Computed values

According to r2SCAN+rVV10 with HSE06 band edges, Ag_Cd in wurtzite cadmium selenide [P6_3mc] (remark: further charges may be stable) has a (0/-) acceptor level above the valence band of 0.65 eV and a (0/-) acceptor level below the conduction band of 0.94 eV.
According to r²SCAN, ordered Sr0.25Ca0.75Cu [P3m1] has an atomic volume of 27.6 Å^3/atom.
At the r2SCAN+rVV10, from the optical spectrum level, InSn4Sb5 [R3m] shows a Drude plasma frequency of 5.09 eV.
At the r2SCAN+rVV10 level, CaAg2SnBr6 [R-3] shows an average volume of silver atoms by Bader partitioning of 19.8 Å³, an average volume of calcium atoms by Bader partitioning of 13.7 Å³, an average volume of tin atoms by Bader partitioning of 22.9 Å³ and an average volume of bromine atoms by Bader partitioning of 36.5 Å³.
At the HISS level, CdAl3N [Pm-3m] (in the unit cell of CdSc3N) shows a calculated E_g of 0.00 eV.
At the r²SCAN level, Y2Ni2Si [C2/c] shows an unscreened Drude ħω_p of 2.34 eV, a lowest of the three principal unscreened plasma energies of 2.07 eV, a lowest plasmon energy of 14.76 eV, a LSPR quality factor −ε′/ε″ (λ = 633 nm) of 0.15, a solar absorptance α_s (opaque) of 43 % and a luminous transmittance of a 10 nm thick film of 29 %.
At the r2SCAN+U level, La4Cu2ZnMoO12 [C2/m] shows a maximum spin moment within an atomic sphere of 0.62 Bohr magnetons and a relative energy of the lowest-lying non-altermagnetic spin structure (lowest altermagnet taken as zero) of -0.3 meV per magnetic atom.
At the r2SCAN with HSE06 band edges level, Al_Ge in wurtzite-derived cadmium germanium nitride (in equilibrium with the host's decomposition products) (remark: further charges may be stable) shows a formation energy E_f of the defect with charge +1 for a Fermi level at the top of the valence band of 3.02 eV, a formation energy E_f of the defect with charge 0 for a Fermi level at the top of the valence band of 2.33 eV and a formation energy E_f of the defect with charge -1 for a Fermi level at the top of the valence band of 2.91 eV.
According to HSE06 with spin–orbit coupling, mobile holes (h⁺) in lithium hexahydroxostannate [P2_1/c] (remark: The holes are so heavy that they may hop rather than move in bands, which the calculation assumes) has a Seebeck coefficient S at T = 600 K and doping concentration 1e+18 cm⁻³ of 807 μV K⁻¹, a Seebeck coefficient S at T = 600 K and doping concentration 1e+19 cm⁻³ of 609 μV K⁻¹, a Seebeck coefficient S at T = 600 K and doping concentration 1e+20 cm⁻³ of 411 μV K⁻¹ and a Seebeck coefficient S at T = 600 K and doping concentration 1e+21 cm⁻³ of 215 μV K⁻¹.
At the r²SCAN level, CaPd2Al3 [P6/mmm] shows an unscreened plasma frequency of 4.3 eV, an rms Fermi velocity √⟨v_F²⟩ of 0.57 ×10⁶ m/s, a logarithmic average phonon frequency ω_log of 19 meV, a ħω̄_2 of 24 meV, a product λ⟨ω²⟩ of electron-phonon coupling strength and mean-square phonon energy of 200 meV² and a phonon energy ħω where cumulative λ(ω) reaches λ/2 of 18 meV.
According to r2SCAN with HSE06 band edges, Sn_Sb in half-Heusler ZrRhSb (at the chemical potential limit most favorable to the defect) has a formation energy with the Fermi level at midgap of -0.46 eV.
According to r2SCAN+U, manganoblödite (Na2Mn(SO4)2·4H2O) has a Curie–Weiss temperature of -0.21 K.
According to r²SCAN, CuScF5 [C2/c] has a root mean square displacement (RMSD) of Cu along the crystallographic a axis at 298 K of 0.076 angstrom, a square root of the b-axis mean-square displacement of Cu at 298 K of 0.106 angstrom, a root mean square atomic displacement (Cu, ∥ c, 298 K) of 0.087 angstrom, a root mean square displacement (RMSD) of Sc along the crystallographic a axis at 298 K of 0.072 angstrom, a square root of the b-axis mean-square displacement of Sc at 298 K of 0.083 angstrom and a root mean square atomic displacement (Sc, ∥ c, 298 K) of 0.077 angstrom.
At the r2SCAN+rVV10 with HSE06 band edges level, Nb_Sn in 2H-tin(IV) sulfide [P-3m1] (at the chemical potential limit most favorable to the defect) shows a formation energy E_f of the defect with charge +1 for a Fermi level at the top of the valence band of -0.29 eV, a formation energy E_f of the defect with charge 0 for a Fermi level at the top of the valence band of 0.93 eV, a formation energy E_f of the defect with charge -1 for a Fermi level at the top of the valence band of 3.02 eV and a formation energy E_f of the defect with charge -3 for a Fermi level at the top of the valence band of 8.18 eV.
At the r2SCAN+rVV10 level, YBi2O4I [P4/mmm] shows an E_form of -2.15 eV atom⁻¹.
According to r²SCAN, CuAu6 [R-3m] has a 450 nm reflectance of 52 %, a 550 nm reflectance of 69 %, a 633 nm reflectance of 82 % and a 650 nm reflectance of 84 %.
At the r2SCAN+rVV10 level, V_La^{×} in antiperovskite La3AlN [Pm-3m] (La-rich) shows a defect formation energy of 2.09 eV.
At the r²SCAN level, rubidium hexafluoroiridate(V) [R-3m] (in the unit cell of KIrF6) shows a frequency of the lowest Γ-point optical mode (negative values denote imaginary frequencies) of -101.9 1/cm.
According to r2SCAN+rVV10, MgBeTe2 [I-42d] has a maximum directional lattice thermal conductivity at 300 K from the Boltzmann transport equation with r2SCAN of 15.98 W/m·K.
At the HSE level, LuCl2 [P6_3/mmc] shows a calculated lowest direct bandgap of 1.39 eV.
According to r²SCAN, VAl2 [I4_1/amd] has a V 3d PDOS per atom integrated over occupied states of 4.2, an occupied V 3d band centre relative to E_F of -1.76 eV, an Al 3p PDOS per atom integrated over occupied states of 2.3 and an occupied Al 3p band centre relative to E_F of -4.15 eV.
According to TASK, the Zr3CuAl3Si2(10-10) surface [P-62m] (5.8 Å thick film) has a vacuum work function of 3.04 eV.
At the DD-RSH-CAM level, Ba_Mg in Ba2MgB6O12 [R-3] shows a (0/2-) transition level above the valence band of 8.28 eV, a (0/2-) transition level below the conduction band of 1.20 eV, a (2-/4-) transition level above the valence band of 8.86 eV and a (2-/4-) transition level below the conduction band of 0.61 eV.
According to r²SCAN, Ba2Cu5Al5 [Amm2] has a bulk modulus B of 70 GPa.
At the r²SCAN level, the Ca2Pt2Cd(1 0 1) surface [Immm] (terminated by Cd over Ca and, on the other side, terminated by Ca over 2 Pt) shows a γ_avg of 1.00 J m-2 and an azimuthally averaged mean surface stress (tensile > 0) of 1.4 N/m.
According to r2SCAN+rVV10, Tl3ErI6 [C2] has an atomic volume of 43.9 Å^3/atom.
At the BEEF-vdW level, Hf4MnPd3 [P4/mmm] shows a density of electronic states g(E) within roughly 0.2 eV on either side of the Fermi level of 0.835 states/eV per atom.
At the GGA-PBEsol level, CaMg5P4 [P-3m1] (+1.6% biaxial strain in the (0001) plane) shows an atomic volume of 20.6 Å^3/atom.
According to r2SCAN+rVV10, TaSi [Cmmm] (remark: doubtful: it includes the strain energy of another functional's geometry) has an E_form of -0.23 eV atom⁻¹.
At the rVV10 level, cubic FeV2O4 shows a G (polycrystalline average) of 40.5 GPa, an isotropic Young's modulus of 113 GPa, an isotropic Poisson's ratio of 0.397, an elastic constant C11 of 222 GPa, an elastic constant C12 of 164 GPa and an elastic constant C13 of 164 GPa.
According to r²SCAN, RhPt8 [I4/mmm] has a magnetization M of 0.55 μB per atom.
According to r2SCAN+rVV10, C7H15NaO7Te [P21] has an elastic stiffness constant C11 of 37.5 GPa, an elastic stiffness constant C12 of 11.8 GPa, an elastic stiffness constant C13 of 12.9 GPa, an elastic stiffness constant C22 of 32.0 GPa, an elastic stiffness constant C23 of 12.5 GPa and an elastic stiffness constant C33 of 31.5 GPa.